Task: estimate the MACE-MPA-0 (machine-learned potential) result for Ca2SiO4 (C2S) [No. 15].
Answer: cell volume V 396.2 Å³ and number of formula units Z 4

Task: estimate the r²SCAN+rVV10 result for NaOs2Si2 [I4/mmm].
Answer: cell volume (Z = 2) 162.6 Å³